α-ThSiO4, temperature: 600 by r²SCAN -> lattice thermal conductivity in its best direction at 600 K by the Boltzmann equation in r2SCAN 8.64 W/(m K), mean lattice thermal conductivity with one isotope of each element at 600 K by the Boltzmann equation in r2SCAN 7.47 W/(m K), share of the heat-carrying phonons' scattering that is by four-phonon collisions at 600 K by the Boltzmann equation in r2SCAN 8 %, free path beyond which half of the heat is carried at 600 K by the Boltzmann equation in r2SCAN 39.3 nm